{"compound": "La2Pd5Pt5", "space_group": "Pmmm", "method": "DFT (r2SCAN)", "orbital-resolved DOS at EF for La 5d (eV⁻¹ per La atom)": 0.19, "orbital-resolved DOS at EF for La 4f (eV⁻¹ per La atom)": 0.037, "orbital-resolved DOS at EF for Pd 4d (eV⁻¹ per Pd atom)": 0.66, "orbital-resolved DOS at EF for Pt 5d (eV⁻¹ per Pt atom)": 0.82}
{"compound": "monoclinic ordered La3BiTe1.5Se0.5", "space_group": "C2/m", "method": "r2SCAN+rVV10", "orbital-resolved DOS at EF for Se 4p (eV⁻¹ per Se atom)": 0.038}
{"compound": "orthorhombic CaMg5Sn6", "space_group": "Immm", "method": "DFT (r2SCAN)", "orbital-resolved DOS at EF for Ca 3d (eV⁻¹ per Ca atom)": 0.40, "orbital-resolved DOS at EF for Sn 5s (eV⁻¹ per Sn atom)": 0.067, "orbital-resolved DOS at EF for Sn 5p (eV⁻¹ per Sn atom)": 0.45}
{"compound": "tetragonal CoGdIn5", "space_group": "P4/mmm", "method": "DFT (r2SCAN)", "orbital-resolved DOS at EF for Gd 5d (eV⁻¹ per Gd atom)": 0.36, "orbital-resolved DOS at EF for Gd 4f (eV⁻¹ per Gd atom)": 0.074, "orbital-resolved DOS at EF for Co 3d (eV⁻¹ per Co atom)": 0.68, "orbital-resolved DOS at EF for In 5s (eV⁻¹ per In atom)": 0.043, "orbital-resolved DOS at EF for In 5p (eV⁻¹ per In atom)": 0.18}
{"compound": "tetragonal AgRh2Sn2", "space_group": "P4/mbm", "method": "DFT (r2SCAN)", "orbital-resolved DOS at EF for Rh 4d (eV⁻¹ per Rh atom)": 0.46, "orbital-resolved DOS at EF for Ag 4d (eV⁻¹ per Ag atom)": 0.033, "orbital-resolved DOS at EF for Sn 5s (eV⁻¹ per Sn atom)": 0.027, "orbital-resolved DOS at EF for Sn 5p (eV⁻¹ per Sn atom)": 0.20}
{"compound": "orthorhombic Ir2MgO6Pd", "space_group": "Cmmm", "method": "DFT (r2SCAN)", "orbital-resolved DOS at EF for Pd 4d (eV⁻¹ per Pd atom)": 0.46, "orbital-resolved DOS at EF for Ir 5d (eV⁻¹ per Ir atom)": 1.09, "orbital-resolved DOS at EF for O 2p (eV⁻¹ per O atom)": 0.21}
{"compound": "tetragonal CaCo4In6", "space_group": "I-42m", "method": "DFT (r2SCAN)", "orbital-resolved DOS at EF for Ca 3d (eV⁻¹ per Ca atom)": 0.049, "orbital-resolved DOS at EF for Co 3d (eV⁻¹ per Co atom)": 0.28, "orbital-resolved DOS at EF for In 5s (eV⁻¹ per In atom)": 0.009, "orbital-resolved DOS at EF for In 5p (eV⁻¹ per In atom)": 0.066}
{"compound": "monoclinic I5Ra5Si", "space_group": "C2/m", "method": "r2SCAN+rVV10", "orbital-resolved DOS at EF for Ra 6d (eV⁻¹ per Ra atom)": 0.72, "orbital-resolved DOS at EF for Si 3p (eV⁻¹ per Si atom)": 0.072, "orbital-resolved DOS at EF for I 5p (eV⁻¹ per I atom)": 0.024}
{"compound": "orthorhombic Ir5Rh", "space_group": "Cmmm", "method": "DFT (r2SCAN)", "orbital-resolved DOS at EF for Rh 4d (eV⁻¹ per Rh atom)": 0.84, "orbital-resolved DOS at EF for Ir 5d (eV⁻¹ per Ir atom)": 0.85}
{"compound": "tetragonal CrNi14Ti", "space_group": "P4/mmm", "method": "DFT (r2SCAN)", "orbital-resolved DOS at EF for Ti 3d (eV⁻¹ per Ti atom)": 0.36, "orbital-resolved DOS at EF for Cr 3d (eV⁻¹ per Cr atom)": 1.09, "orbital-resolved DOS at EF for Ni 3d (eV⁻¹ per Ni atom)": 1.17}
{"compound": "CeYTe6", "space_group": "Amm2", "method": "r2SCAN+rVV10", "orbital-resolved DOS at EF for Ce 5d (eV⁻¹ per Ce atom)": 0.052, "orbital-resolved DOS at EF for Ce 4f (eV⁻¹ per Ce atom)": 1.23, "orbital-resolved DOS at EF for Y 4d (eV⁻¹ per Y atom)": 0.030, "orbital-resolved DOS at EF for Te 5s (eV⁻¹ per Te atom)": 0.014, "orbital-resolved DOS at EF for Te 5p (eV⁻¹ per Te atom)": 0.19}
{"compound": "tetragonal AlPd12Sc3", "space_group": "P4/mmm", "method": "DFT (r2SCAN)", "orbital-resolved DOS at EF for Sc 3d (eV⁻¹ per Sc atom)": 0.38, "orbital-resolved DOS at EF for Pd 4d (eV⁻¹ per Pd atom)": 0.56, "orbital-resolved DOS at EF for Al 3p (eV⁻¹ per Al atom)": 0.18}
{"compound": "cubic FeGeO6Sr2", "space_group": "Fm-3m", "method": "r2SCAN+U", "orbital-resolved DOS at EF for Sr 4d (eV⁻¹ per Sr atom)": 0.014, "orbital-resolved DOS at EF for Fe 3d (eV⁻¹ per Fe atom)": 0.39, "orbital-resolved DOS at EF for Ge 4s (eV⁻¹ per Ge atom)": 0.002, "orbital-resolved DOS at EF for Ge 4p (eV⁻¹ per Ge atom)": 0.041, "orbital-resolved DOS at EF for O 2p (eV⁻¹ per O atom)": 0.48}
{"compound": "MgNi7As2", "space_group": "I4/mmm", "method": "DFT (r2SCAN)", "orbital-resolved DOS at EF for Ni 3d (eV⁻¹ per Ni atom)": 0.42, "orbital-resolved DOS at EF for As 4s (eV⁻¹ per As atom)": 0.030, "orbital-resolved DOS at EF for As 4p (eV⁻¹ per As atom)": 0.25}
{"compound": "orthorhombic AlRu4Zr3", "space_group": "Pmmm", "method": "DFT (r2SCAN)", "orbital-resolved DOS at EF for Zr 4d (eV⁻¹ per Zr atom)": 0.19, "orbital-resolved DOS at EF for Ru 4d (eV⁻¹ per Ru atom)": 0.22, "orbital-resolved DOS at EF for Al 3p (eV⁻¹ per Al atom)": 0.21}
{"compound": "triclinic CCaCo", "space_group": "P-1", "method": "DFT (r2SCAN)", "orbital-resolved DOS at EF for Ca 3d (eV⁻¹ per Ca atom)": 0.28, "orbital-resolved DOS at EF for Co 3d (eV⁻¹ per Co atom)": 0.84, "orbital-resolved DOS at EF for C 2p (eV⁻¹ per C atom)": 0.35}